GaAlSb2 (space group #160) by r2SCAN+rVV10 → theoretical E_gap 0.7 eV
Pd2PtSb (space group #123), recoil-free γ-ray resonance absorption by antimony-121 by DFT-r2SCAN → Sb Mössbauer isomer shift with respect to InSb 0.74 mm/s, signed quadrupole coupling constant (QCC) of Sb -0.74 mm/s, principal EFG component Vzz at the Sb site 1.69 ×10²¹ V/m², Sb-site field-gradient asymmetry parameter 0.00
MgRh3 (space group #44) by DFT-r2SCAN → width of the hyperbolic frequency range 0.00 eV, average interband ε₂ between 800 and 2500 nm 65
Sc3Al4Ge2 (space group #189), on the lattice of Y3Al4Ge2 by DFT (LDA) → density of states within about 0.2 eV of the Fermi energy 0.549 states/eV per atom
LiCoRuO4 (space group P4122) by r2SCAN+U → E_form -1.5 eV atom⁻¹
LiDyGe (space group #189), negative charge carriers (e⁻) by r2SCAN + spin-orbit coupling (remark: The undoped crystal's own electrons and holes change the coefficient by 10 μV/K or more up to 10¹⁹ per cm³ at 300 K, up to 10²⁰ at 600 K and up to 10²⁰ at 900 K, and the second set's often at heavier doping and lower temperature too. Those values hang on the overlap, and on giving electrons and holes the same relaxation time. r2SCAN can close a real gap. In the DFT code and without spin-orbit coupling, HSE06 gives these bands no gap) → S (900 K, doping 1e+18 cm⁻³) -28 μV/K, S (900 K, doping 1e+19 cm⁻³) -30 μV/K, S (900 K, doping 1e+20 cm⁻³) -50 μV/K, S (900 K, doping 1e+21 cm⁻³) -40 μV/K
CsCl-type ScRu by DFT (LDA) → density of states within about 0.4 eV of the Fermi energy 0.876 states/eV per atom
ZrPtGa (space group #194), +1.5% uniaxial strain along [11-20] by DFT (LDA) → density of states within about 0.2 eV of the Fermi energy 0.495 states/eV per atom, uniaxial tensile stress (negative in compression) 3.131 GPa
FeCrO3 (space group #161) by r2SCAN+U → bulk modulus B 224 GPa
C9H9NNaO7PS (space group #2) by r2SCAN+rVV10 → theoretical E_gap 2.1 eV
double perovskite Ca2FeMoO6 by DFT-r2SCAN → ρ_calc 4.76 g/cc, decomposition energy (negative if stable) 11 meV atom⁻¹, E_coh 5.73 eV atom⁻¹, density of states at the Fermi level 0.21 per eV per atom
La8GaGe5 (space group #82) by DFT-r2SCAN → net magnetization 0.0 μB per atom
cubic ZrIr3(111)/cubic SiC2N4(111) interface by r2SCAN+rVV10 with HSE06 band edges (remark: this method failed a lab check: a barrier's change between two metals on one substrate) → Schottky barrier height for electrons 2.73 eV, Schottky barrier height for holes 2.84 eV
Mn3WO6 (space group #148), element: Mn by PBEsol+U+V → average U value from linear response theory 6.55 eV, linear-response inter-site V averaged over the ligands 0.84 eV, d character of the VBM (PBEsol+U+V) 25 %
Ba2NiTe4O10Cl2 (space group #2) by r2SCAN+U → elastic modulus c44 21.3 GPa, elastic modulus c55 29.7 GPa, elastic modulus c66 23.1 GPa, elastic modulus c14 -4.5 GPa, elastic modulus c15 -15.6 GPa, elastic modulus c16 11.1 GPa
SrPdGaAl (space group #160) by DFT-r2SCAN → principal EFG component Vzz at the Sr site -2.51 ×10²¹ V/m², Sr-site field-gradient asymmetry parameter 0.00, unsigned quadrupole coupling constant (QCC) of Sr 18.5 MHz, Sr NQR frequency ν_NQR (highest line) 3.09 MHz, principal EFG component Vzz at the Pd site 5.08 ×10²¹ V/m², Pd-site field-gradient asymmetry parameter 0.00
Cs2CaCl4 (space group #139) by r2SCAN+rVV10 → electron eff. mass (ab plane) 0.43 mₑ, effective mass of electrons along the crystallographic c axis 0.50 mₑ
Sr3Ce2PuAs6 (space group #12) by r2SCAN+rVV10 → net magnetization 0.0 μB per atom
CaSiTeO6 (space group P312) by r2SCAN + spin-orbit coupling → hole-band spin splitting 3 meV, conduction-band spin splitting 0.00 meV
Sc2HfSe4 (space group #12) by DFT-r2SCAN → plasma energy ħω_p 1.34 eV, RMS Fermi velocity 2.91 ×10⁵ m/s, product of electrical resistivity ρ and carrier mean free path λ 82.1 ×10⁻¹⁶ Ω m², smallest principal plasma frequency 1.25 eV, highest plasma frequency ωp in any direction 1.44 eV, resistivity–mean free path product along the best axis 69.4 ×10⁻¹⁶ Ω m²
chalcopyrite magnesium germanium phosphide, (1 1 0) slab, top layer P, then MgGe by DFT-r2SCAN → unoccupied surface-state depth (Ec − Ess) 0.55 eV, mean of the two principal surface stresses (tension positive) 0.8 N/m
Mg6CoRu3 (space group R32) by DFT-r2SCAN → ρ_calc 5.16 g/cc, decomposition energy (negative if stable) 55 meV atom⁻¹, E_coh 3.44 eV atom⁻¹, density of states at the Fermi level 0.59 per eV per atom
cubic double perovskite Sr2CdWO6 by DFT-r2SCAN → r2SCAN-calculated gap in the absence of spin-orbit effects 3.41 eV
Mg3RhIn3 (space group #12) by DFT-r2SCAN → D(EF) 0.31 per eV per atom
Ni5CuGa4 (space group #123) by DFT-r2SCAN → interband contribution to ε2 at 0.5 eV 39, interband contribution to ε2 at 0.75 eV 20, interband contribution to ε2 at 1 eV 21, interband contribution to ε2 at 1.25 eV 16, interband contribution to ε2 at 1.5 eV 14, interband contribution to ε2 at 2 eV 11
Zr3GaAl3 (space group #12) by DFT-r2SCAN → reflectance at a wavelength of 450 nm 46 %, reflectance at a wavelength of 550 nm 47 %, reflectance at a wavelength of 633 nm 49 %, reflectance at a wavelength of 650 nm 49 %
Ga4NbO8 (space group #12) by DFT-r2SCAN → principal EFG component Vzz at the Nb site -6.79 ×10²¹ V/m², Nb-site field-gradient asymmetry parameter 0.33, unsigned quadrupole coupling constant (QCC) of Nb 52.5 MHz, Nb NQR frequency ν_NQR (highest line) 8.68 MHz
UCoAs2 (space group P4/nmm) by DFT (LDA) (remark: doubtful: it includes the strain energy of another functional's geometry) → E_form -0.5 eV atom⁻¹
NiMnTeO6 (space group #102) by DFT-HSE06 → theoretical E_gap 1.6 eV
Ba2Au2Sn3 (space group #63) by DFT-r2SCAN → average net Bader charge per Ba atom 1.26 e, average net Bader charge per Au atom -0.76 e, average net Bader charge per Sn atom -0.33 e
Ba3B2N4 (space group P212121), holes by HSE06 + spin-orbit coupling (remark: The holes are so heavy that they may hop rather than move in bands, which the calculation assumes) → S (600 K, doping 1e+18 cm⁻³) 791 μV/K, S (600 K, doping 1e+19 cm⁻³) 593 μV/K, S (600 K, doping 1e+20 cm⁻³) 394 μV/K, S (600 K, doping 1e+21 cm⁻³) 193 μV/K
CdNi5 (space group #189) by MACE-MPA-0 (machine-learned potential) → E_form 0.1 eV atom⁻¹